r2SCAN run on GeS2 [I-42d, tetragonal] finished: hole Fröhlich polaron binding energy = 39 meV, Fröhlich binding energy for electrons = 51 meV